{"formula": "Sr₂AgO₂F", "sg": "R3̄m", "case": "hole-type charge carriers", "xc": "r2SCAN with spin–orbit coupling", "remark": "The holes are so heavy that they may hop rather than move in bands, which the calculation assumes", "Seebeck coefficient S at T = 900 K and doping concentration 1e+18 cm⁻³ [μV K⁻¹]": 901, "Seebeck coefficient S at T = 900 K and doping concentration 1e+19 cm⁻³ [μV K⁻¹]": 703, "Seebeck coefficient S at T = 900 K and doping concentration 1e+20 cm⁻³ [μV K⁻¹]": 504, "Seebeck coefficient S at T = 900 K and doping concentration 1e+21 cm⁻³ [μV K⁻¹]": 305}